{"compound": "Ru₄Al", "space_group": "I4/m", "method": "PBEsol", "cell volume V (10 atoms) [Å³]": 135.0}
{"compound": "ordered RbAlSe₁.₅S₀.₅", "space_group": "C2", "method": "HSEsol", "unit-cell volume (32 atoms) [Å³]": 911.4}
{"compound": "vacancy-ordered double perovskite Cs₂SnBr₆", "method": "PBEsol", "volume of the conventional unit cell (Z = 4) [Å³]": 1262, "volume per atom [Å³]": 35.06}
{"compound": "CdHgSnGeAs4", "space_group": "I-4", "method": "r2SCAN", "conventional cell volume [Å³]": 430.1, "number of formula units Z": 2}
{"compound": "Sc₃BSn", "space_group": "R3̄m", "method": "PBEsol", "volume of the conventional unit cell (hexagonal axes) [Å³]": 292.8, "number of atoms in the cell": 15}
{"compound": "ScSb3Se3Te3", "space_group": "R3m", "method": "PBE+D3(BJ)", "cell volume (hexagonal axes, Z = 3) [Å³]": 839.3}
{"compound": "Al₆P₅As", "space_group": "P3m1", "method": "PET-MAD-S 1.6 (machine-learned potential)", "conventional cell volume (12 atoms) [Å³]": 250.9}
{"compound": "TlCrMo2O8", "space_group": "Pnma", "method": "r2SCAN+U", "unit-cell volume (48 atoms) [Å³]": 745.0}
{"compound": "BaTi₁₅C₁₂O₆", "space_group": "P6₃/mcm", "method": "r2SCAN", "conventional cell volume (68 atoms) [Å³]": 780.0, "volume per atom [Å³]": 11.47}
{"compound": "B4P2AsSb", "space_group": "Cm", "method": "r2SCAN", "conventional cell volume [Å³]": 217.8, "number of atoms in the cell": 16, "volume per atom [Å³]": 13.62}
{"compound": "VMoP2", "space_group": "P-3m1", "method": "PET-MAD-S 1.6 (machine-learned potential)", "volume of the unit cell [Å³]": 221.3, "number of formula units Z": 4}
{"compound": "ScGe2SbSe5", "space_group": "P3m1", "method": "rVV10", "cell volume V (9 atoms) [Å³]": 226.2}
{"compound": "MgSn₂ZnO₄", "space_group": "P4/nmm", "method": "r2SCAN+rVV10", "volume of the conventional unit cell [Å³]": 230.9, "number of formula units Z": 2}
{"compound": "GaScIn₂N₄", "space_group": "Cmmm", "method": "r2SCAN+D3(BJ)-ATM+SOC", "volume of the conventional unit cell [Å³]": 183.7, "number of formula units Z": 2}
{"compound": "YbBiO₄", "space_group": "P2/c", "method": "r2SCAN", "unit cell volume [Å³]": 152.3, "number of formula units Z": 2}
{"compound": "Ta₅NbO₉Se₃", "space_group": "P31m", "method": "PBE+D3(BJ)", "cell volume V (18 atoms) [Å³]": 257.0}
{"compound": "Co2MgSi", "space_group": "Fm-3m", "method": "PBEsol", "unit cell volume [Å³]": 179.4, "number of atoms in the cell": 16}
{"compound": "CsBaPtAu", "space_group": "F-43m", "method": "r2SCAN", "conventional cell volume [Å³]": 505.6, "number of formula units Z": 4, "volume per atom [Å³]": 31.60}
{"compound": "Na2SrSnSe4", "space_group": "I-42m", "method": "PBEsol", "unit cell volume (16 atoms) [Å³]": 453.2, "volume per atom [Å³]": 28.33}
{"compound": "IAtCl2", "space_group": "P-1", "method": "rVV10", "cell volume [Å³]": 278.7, "number of formula units Z": 2}
{"compound": "FePt6Cu5", "space_group": "Immm", "method": "r2SCAN", "cell volume V [Å³]": 325.2, "number of formula units Z": 2}
{"compound": "Sn6O", "space_group": "P-31m", "method": "LDA", "unit cell volume (Z = 1) [Å³]": 161.3}
{"compound": "Sc₂O₃", "space_group": "Immm", "method": "r2SCAN", "conventional cell volume (Z = 2) [Å³]": 125.4, "volume per atom [Å³]": 12.54}
{"compound": "CdO", "space_group": "Fm-3m", "method": "PBE", "unit-cell volume (Z = 4) [Å³]": 108.0, "volume per atom [Å³]": 13.50}